We ran r²SCAN+rVV10 on orthorhombic ScGaS<sub>3</sub> in Pnma, no. 62 and found that its total moment μ<sub>tot</sub> is 0.00 μB per formula unit.
When PtGaSe3 in P3m1 is calculated with r²SCAN+rVV10, the total moment μ<sub>tot</sub> is 0.00 μB per formula unit.